Formula & Symmetry & System & Functional & Remark & Result \\
\hline
LaMgZnIn2 & I-4m2 & - & DFT-r2SCAN & - & mean Bader charge (La) 1.43 e; mean Bader charge (Mg) 1.45 e; mean Bader charge (Zn) -0.40 e; mean Bader charge (In) -1.24 e \\
orthorhombic BaMo$_{2}$O$_{5}$(SeO$_{3}$)$_{2}$ & Cmc2$_{1}$ & - & DFT-HSE06 & - & electronic permittivity 3.49; refractive index 1.87; birefringence 0.156; reflectance below the gap 0.092; electronic polarisability 26.9 Å³ per formula unit \\
trigonal W$_{2}$MoSe$_{4}$S$_{2}$ & P3m1 & - & r2SCAN shifted to the HSE06 gap + spin-orbit coupling & - & computed onset above band gap 0.78 eV; onset of direct absorption at 10 per μm 2.17 eV; direct absorption at 589 nm 8.1 per μm; efficiency of an ideal solar cell 0.5 μm thick by direct absorption 13.1 % \\
amorphous Hf$_{20.3}$Si$_{11.9}$Mg$_{1.7}$O$_{66.1}$ & - & - & r2SCAN with HSE06's shift & a learned potential made the glass & computed Tauc gap 5.759 eV; refractive index at 633 nm 1.867 \\
Fr5NbO4F2 & Amm2 & - & r2SCAN+rVV10 & - & mean electron effective mass 0.42 electron masses \\
rhombohedral C$_{4}$F$_{6}$ & R$\bar{3}$m & - & SevenNet-l3i5+D3(BJ) (machine-learned potential) & without LO-TO splitting & highest zone-center phonon frequency 2064 cm⁻¹ \\
orthorhombic PbCdSn$_{2}$TeSe$_{3}$ & Pmmm & - & MS-PBEl & - & density of states within about 0.4 eV of the Fermi level 0.099 states/eV per atom; energy of mixing from PbCdSn2Se4 and PbCdSn2Te4 in the Pmmm structure 10.74 meV/atom \\
tetragonal La$_{4}$RhZn$_{3}$ & P4/mmm & - & DFT-r2SCAN & - & permittivity at 633 nm (ε1) -2.3; permittivity at 633 nm (ε2) 19 \\
rhombohedral Na$_{3}$Ag$_{3}$CdBr$_{8}$ & R$\bar{3}$m & - & r2SCAN+rVV10 & - & energy above hull 14 meV/atom; cohesive energy 2.83 eV/atom; density 4.87 g/cm³ \\
rhombohedral Al$_{2}$NP & R3m & under 7.5 GPa & DFT-r2SCAN & - & lowest optical phonon at the zone centre (negative if imaginary) 158.3 cm⁻¹ \\
cubic Mg$_{6}$GeO$_{8}$ & Fm$\bar{3}$m & interstitial oxygen & r2SCAN with HSE06 band edges & - & zero phonon line (hole capture at charge -1) 4.51 eV; relaxation energy (hole capture at charge -1) 2.42 eV; mean phonon energy (hole capture at charge -1) 55 meV; lower bound on the Huang Rhys factor (hole capture at charge -1) 43.8; classical barrier to nonradiative capture (hole capture at charge -1) 0.45 eV; emission peak if radiative (hole capture at charge -1) 2.09 eV \\
FeSi0.233Ti0.767 & Pm-3m & random alloy & DFT-r2SCAN & - & formation energy -0.31 eV per atom \\
tetragonal Rh$_{2}$NiAl$_{3}$ & P4/mmm & - & OFR2 & - & density of states within about 0.4 eV of the Fermi level 0.392 states/eV per atom \\
C14 MoBe2 & P63/mmc & - & DFT-r2SCAN & - & bulk modulus 206 GPa \\
monoclinic TiSiTa$_{2}$C$_{4}$ & P2/m & lattice fixed to that of TiAlTa$_{2}$C$_{4}$ & DFT-PBEsol & - & density of states within about 0.2 eV of the Fermi level 0.332 states/eV per atom \\
orthorhombic Ti$_{6}$Nb$_{2}$VZn$_{3}$ & Cmmm & - & DFT-PBEsol & - & lowest optical phonon at the zone centre (negative if imaginary) 51.61 cm⁻¹ \\
tetragonal Sr$_{4}$PdPt & P4/mmm & - & DFT-r2SCAN & - & absorption of a small sphere in water (400 to 700 nm) 45 μm²/μm³; absorption of a small sphere in water (700 to 1350 nm) 5.3 μm²/μm³ \\
tetragonal CeTcIrSi$_{2}$ & I$\bar{4}$m2 & - & DFT-r2SCAN & - & electrons per atom (filled shells, Ce 5d) 2.3; band centre from the Fermi level (filled shells, Ce 5d) -2.82 eV; electrons per atom (filled shells, Ce 4f) 1.1; band centre from the Fermi level (filled shells, Ce 4f) -0.54 eV; electrons per atom (filled shells, Tc 4d) 6.4; band centre from the Fermi level (filled shells, Tc 4d) -2.10 eV \\
Mg2Cd2Te3Se & C2 & Mg vacancy & r2SCAN+rVV10 with HSE06 band edges & further charges may be stable & emission width at 300 K (electron capture at charge -1) 0.35 eV \\
monoclinic Rh$_{4}$SnAs$_{3}$ & Pm & - & DFT-r2SCAN & - & resistivity times mean free path along worst axis 43.8 ×10⁻¹⁶ Ω m² \\
monoclinic lanthanum nickel dicarbide (LaNiC$_{2}$) & Cc & - & DFT-r2SCAN & - & states at the Fermi level 0.41 per eV per atom \\
orthorhombic FeIr$_{2}$ & Immm & (110) slab & DFT-r2SCAN & - & adsorption energy of whole H2O in r2SCAN -0.55 eV \\
monoclinic Tl$_{4}$ThSe$_{4}$ & C2/m & - & DFT-r2SCAN & - & r2SCAN gap without the coupling 1.59 eV \\
orthorhombic Mg$_{2}$AsN$_{3}$ & Cmc2$_{1}$ & vacant magnesium site, chemical potential limit: equilibrium with host decomposition phases & r2SCAN with HSE06 band edges & further charges may be stable & formation energy with Fermi level in mid gap 4.32 eV \\